DFT results

With GGA-PBEsol, we obtain for YTl2BiSe2S2 in #10 a hole eff. mass (directional harmonic avg.) of 0.398 m_0, a G_VRH of 24.84 GPa, a Hill Young's modulus EH of 63.24 GPa, a highest Gamma-point phonon wavenumber of the calculated cell of 238.7 cm⁻¹, an YTl2BiS4–YTl2BiSe4 mixing energy (P2/m endmembers as reference) of 2.005 meV/atom and a ν_VRH of 0.273.
With optB88-vdW, we obtain for PbAs in C2/m (-4.5% uniaxial strain along [001], other dimensions held) a density of states within about 0.4 eV of the Fermi energy of 0.202 states/eV per atom.
Calculations on VCu2Zn3 intermetallic in #123 with r²SCAN yield a net magnetic moment μ of 0.00 μB/atom.
Calculations on Ca3AgAl3Si2 in P-62m with r²SCAN yield a volume-normalised absorption cross-section of a small spherical particle in water over 400–700 nm of 13 μm²/μm³ and a volume-normalised absorption cross-section of a small spherical particle in water over 700–1350 nm of 3.5 μm²/μm³.
Calculations on BaCa2I6 (barium calcium iodide) in #166 with r2SCAN+rVV10 yield a wavenumber of the lowest-lying optical phonon at the Brillouin zone centre (negative if imaginary) of 14.57 cm⁻¹.
With r²SCAN, we obtain for Ca2Pd3InGe4 (calcium palladium indium germanide) in #115 an average net Bader charge per Ca atom of 1.43 e, an average net Bader charge per Pd atom of -0.79 e, an average net Bader charge per In atom of 0.35 e and an average net Bader charge per Ge atom of -0.21 e.
Calculations on Sr3NiPd8 in R3m with GGA-PBEsol yield a modulus of elasticity in shear of 39 GPa and a Young's modulus E of 104 GPa.
With r2SCAN with HSE06 band edges, we obtain for a Mn substitutional on Ge in BeGeN2 in #122 (chemical potential limit: equilibrium with host decomposition phases) an E_form (EF at midgap) of 1.71 eV.
With r2SCAN+rVV10, we obtain for Ru(0001) on top of MgF2(100) (remark: this method failed a lab check: a work of adhesion's change between two substrates) a separation work of 0.50 J m⁻², a work of adhesion (limited to the metal's work of cohesion) of 0.50 J m⁻² and an angle of contact of 148 degrees.
With r2SCAN+rVV10, we obtain for Y6Bi3SbAs2 in #12 a mean atomic volume of 28.5 Å3/atom.
With GGA-PBEsol, we obtain for YTa4Mn5 intermetallic in #123 a D_calc of 12.29 g/cm3, a ⟨dNN⟩ of 2.622 angstrom, a lattice parameter along the a axis of 3.063 angstrom, a lattice parameter c of 15.65 angstrom and a first-shell ⟨d⟩ at the Ta site of 2.741 angstrom.
Calculations on ScPt9Sn2 in P4/mmm with r²SCAN yield a Re(ε) at 633 nm of 21 and an ε2 at 633 nm of 35.
Calculations on Ca3Cu3Ga in C2/m with r²SCAN yield an imaginary part of the interband dielectric function at 3 eV of 5.9 and an imaginary part of the interband dielectric function at 5 eV of 3.7.
With r2SCAN+SOC, we obtain for Ga2Al5P4Bi3 in #160 (remark: doubtful: it includes the strain energy of another functional's geometry) a ΔHf of -0.25 eV/atom.
Calculations on platinum disulphide in #166 (at T = 600 K) with r2SCAN+rVV10 yield a frequency at which the normalised accumulated lattice thermal conductivity reaches 50% of 93 cm⁻¹ and a frequency at which the normalised accumulated lattice thermal conductivity reaches 90% of 140 cm⁻¹.
Calculations on Sc4AgIn2Ga intermetallic in #166 with r²SCAN yield an elastic tensor component C11 of 140 GPa, an elastic tensor component C12 of 56.1 GPa, an elastic tensor component C13 of 40.9 GPa, an elastic tensor component C33 of 156 GPa, an elastic tensor component C44 of 23.8 GPa and an elastic tensor component C14 of -22.4 GPa.
Calculations on Ba6Fe8S15 (barium iron sulfide) in #87 with r2SCAN + SOC yield a magnetocrystalline anisotropy energy per unit volume of -0.57 MJ/m³ and a MAE of -0.30 meV per magnetic atom.
With r²SCAN, we obtain for Na3Eu3AlP4 (sodium europium aluminum phosphide) in #186 a μ_0M_s of 0.91 T and a Fermi-level spin polarization of 100 %.
Calculations on Re2SbO6 in #15 with r²SCAN yield a volume-normalised absorption cross-section of a small spherical particle in water over 400–700 nm of 15 μm²/μm³ and a volume-normalised absorption cross-section of a small spherical particle in water over 700–1350 nm of 13 μm²/μm³.
Calculations on MnRhIr2 intermetallic in #123 with r²SCAN (remark: metallic, and in good metals electrons carry most of the heat) yield a B/G ratio of 1.81, a compressional wave velocity of 5.32 km/s, a transverse sound velocity of 3.00 km/s, a Debye sound velocity vD of 3.34 km/s, a θD of 414 K and a minimum lattice thermal conductivity κ_min of 1.1 W/mK.
With SG4, we obtain for ZnCd3S3Se in P3m1 (at 1 GPa) a wavenumber of the lowest-lying optical phonon at the Brillouin zone centre (negative if imaginary) of 28.48 cm⁻¹.
Calculations on C4H12BrN in #129 with r²SCAN yield an Eg (r2SCAN, no SOC) of 5.41 eV.
With r2SCAN+U, we obtain for NaTlUCl6 in P-31c an effective DOS Nv (T = 300 K) of 4.3e+20 cm⁻³, a splitting between the top valence band and the next same-spin band of 0.00 eV and a magnitude of the VBM offset between spin channels of 0.76 eV.
With r2SCAN+rVV10, we obtain for La2SbN in #62 a K0 of 44 GPa.